Simulation summary

According to DFT-r2SCAN, Cu1 Pt1 Y2 (Pmc2<sub>1</sub>) has a Cu-site V<sub>zz</sub> of -4.26 ×10²¹ V/m², an EFG asymmetry parameter η at the Cu site of 0.75, a Cu NQCC (absolute value) of 22.6 MHz and a frequency of the uppermost Cu NQR line of 12.3 MHz.